Simulation summary

CsNaZnCl4 (P21/m) by r2SCAN+rVV10 -> conventional cell volume 391.7 Å³, number of formula units Z 2
orthorhombic RhNb (No. 51) by DFT (r2SCAN) -> unit cell volume (Z = 2) 62.94 Å³, volume per atom 15.73 Å³
tetragonal CuNaC2 (No. 123) by r2SCANh -> conventional cell volume (Z = 1) 68.52 Å³
YZnAl (P-6m2) by DFT (r2SCAN) -> unit cell volume 61.65 Å³, number of atoms in the cell 3
WS3 (P4/ncc) by PBE+D3(BJ) -> unit cell volume (Z = 4) 374.6 Å³
tetragonal Ni2RuW (No. 123) by WC -> cell volume 49.80 Å³, number of formula units Z 1
tetragonal Cu2AgPt (No. 139) by DFT (r2SCAN) -> volume of the conventional unit cell 110.6 Å³, number of formula units Z 2
C14 Laves phase Fe2Nb by rev-vdW-DF2 -> cell volume V 151.2 Å³, number of atoms in the cell 12
monoclinic Np2O5 (neptunium pentoxide) (No. 15) by DFT (r2SCAN) -> cell volume 452.5 Å³, number of atoms in the cell 28, volume per atom 16.16 Å³
Hg2SSe (R-3m) by DFT (PBE) -> cell volume V (hexagonal axes) 276.8 Å³, number of formula units Z 3
W (Im-3m) by EAM (force field) -> unit-cell volume 31.70 Å³, number of atoms in the cell 2
Sc5In3 (Cmmm) by DFT (r2SCAN) (remark: doubtful: it relaxed to a cell whose proportions differ from the given one's by over 8%) -> volume of the unit cell 369.8 Å³, number of formula units Z 2
monoclinic Zr6C3N (No. 5) by DFT (r2SCAN) -> cell volume 309.8 Å³, number of atoms in the cell 20
triclinic InFeBiTe4 (No. 2) by r2SCAN+rVV10 -> unit cell volume (Z = 4) 889.6 Å³
tetragonal Al5Ni4 (No. 139) by DFT (r2SCAN) -> cell volume V (18 atoms) 218.9 Å³
zinc-blende beryllium oxide by DFT (PBEsol) -> cell volume V (8 atoms) 54.57 Å³